DFT results

tetragonal V5W3Pd4 (space group No. 107), ordering with I4mm symmetry, 50% of pairs unlike / PET-OMat-S (machine-learned potential) / formation energy per atom: -0.04 eV per atom
rhombohedral Ag2SiTeO6 (space group No. 146) / r2SCAN+rVV10 / formation energy per atom: -1.39 eV per atom
corundum-type In2O3 / TM (remark: doubtful: it includes the strain energy of another functional's geometry) / formation energy per atom: -1.74 eV per atom; vs expt.: formation enthalpy -925.92 kJ/mol (α, 298 K)
rhombohedral Hg2SnSe2 (space group No. 166), non-spin-polarized / r2SCAN+rVV10 / formation energy per atom: -0.26 eV per atom
monoclinic Cu6Sn5 / HSE / formation energy per atom: -0.02 eV per atom; vs expt.: formation enthalpy -77.4 kJ/mol (η', 298 K)
Rb4TlSbCl12 (space group P4/mmm) / r2SCAN+rVV10 / formation energy per atom: -1.63 eV per atom
CsPb2InBr8 (space group P-1) / r2SCAN+rVV10 / formation energy per atom: -1.21 eV per atom
Hf2Co3Si5 (space group Cmc21) / r²SCAN / formation energy per atom: -0.61 eV per atom